MnLa₄OS₆ (P6₃mc), neutral vacancy on the S sublattice (V(S)) (3-fold site), supercell of 24 atoms by PBEsol+DMFT (remark: not the ground state) => largest long-lived d-shell local moment in the paramagnetic state 4.766 μ_B, highest instantaneous on-site magnetic moment of the d electrons 4.792 μ_B
lithium terbium tungsten oxide (LiTbW₂O₈) (P2/c) by HSE06 (remark: 4f levels left out) => calculated band gap 5.11 eV
Sc₂Se₃O₉ (P6₃/m), Al atom occupying a Sc lattice site (Al(Sc)), Δμ at the growth limit of lowest defect ΔHf by r2SCAN with HSE06 band edges => ΔHf (EF = E_VBM + Eg/2) 0.18 eV
cesium silver gold oxide (Cs₄AgAuO) (P2₁/m) by r²SCAN => oxygen 2p occupation number per atom 5.4, occupied O 2p band center relative to the valence band maximum -0.25 eV
rubidium terbium zinc telluride (RbTbZnTe₃) (Cmcm) by r2SCAN+rVV10 => formation energy -1.28 eV/atom
GaAlB2N4 (Amm2), +1.6% biaxial strain in the (001) plane, other dimensions held by mBJ => calculated Eg^dir 4.375 eV
orthorhombic perovskite CrScO₃, (001) surface plane, terminated by O over 2 O and Sc, from the bulk band edges by r2SCAN+U => valence band maximum below the vacuum level 5.22 eV
Sc₂GaSn intermetallic (P2₁/m) by r²SCAN => real permittivity ε′ at 633 nm 4.3, imaginary dielectric function ε2(633 nm) 16